Calculated properties

compound, symmetry, method, ε_inf, refraction index, double refraction, normal-incidence reflectance below the band gap, electronic part of the polarisability (αel) [Å³ per formula unit]
Ba3Tb2O5Cl2, I4/mmm, DFT-HSE06, 3.49, 1.87, 0.016, 0.092, 26.7
NiPd(BO3)2, R-3, DFT-HSE06, 5.50, 2.34, 0.306, 0.162, 12.9
Ag3P2O7, Imma, DFT-HSE06, 4.30, 2.07, 0.198, 0.122, 21.3
Ca5Ga6O14, Cmc21, DFT-HSE06, 3.08, 1.75, 0.004, 0.075, 33.1